Calculated properties

monoclinic PuLi₂K₂O₄ (space group C2/m, No. 12)
functional: r²SCAN
total spin moment per formula unit: 0.00 μB

monoclinic VPS₄ (space group C2/m, No. 12)
functional: r2SCAN+rVV10
magnetic moment per formula unit: 0.00 μB

orthorhombic Ni₂PtCo₂Mn₃ (space group Fmmm, No. 69)
functional: LDA
remark: doubtful: the run may have ended in a false, metastable or unconverged electronic or spin state; another spin order may be lower
total spin moment: 7.94 μB per formula unit

orthorhombic SnPt₂La₂ (space group Cmcm, No. 63)
functional: r²SCAN
net magnetic moment per formula unit: 0.00 μB

Ni7Au2 (space group P-31m)
functional: LDA
net magnetic moment: 3.82 μB/formula unit

monoclinic Ni₃LiO₄ (space group C2/m, No. 12)
functional: HSE
remark: the magnetic order is undecided
magnetic moment per formula unit: 0.00 μB

monoclinic Co₂Fe (space group C2/m, No. 12)
functional: GGA-PBE
magnetic moment: 5.65 μB/formula unit

SrC4O4 (space group I4/mcm)
functional: r²SCAN
total spin moment: 0.00 μB/formula unit

hexagonal PbI₂ (space group P6₃/mmc, No. 194)
functional: rev-vdW-DF2
net moment: 0.00 μB per formula unit

tetragonal AlAg₅Mn (space group P4/mmm, No. 123)
functional: r²SCAN
magnetic moment: 0.00 μB per formula unit

cubic Ir₃Ca₇ (space group Im3̄m, No. 229)
functional: r²SCAN
total spin moment per formula unit: 0.00 μB

Ca3IrO5 (space group Pnnm)
functional: r2SCAN+rVV10
magnetic moment: 0.00 μB per formula unit